DFT results

Compound  Symmetry  Method  Result
monoclinic Co3Pd4  C2/m  DFT (PBEsol)  unit-cell volume 182.1 Å³; number of formula units Z 2
monoclinic NbNiPTa  P2_1/m  DFT (r2SCAN)  unit-cell volume (Z = 2) 114.8 Å³; volume per atom 14.35 Å³
cubic GeMn3  Pm-3m  PET-OMat-S (machine-learned potential)  unit-cell volume (4 atoms) 48.88 Å³
Sb4Se3  R-3m  rev-vdW-DF2  unit-cell volume (hexagonal axes) 596.4 Å³; number of atoms in the cell 21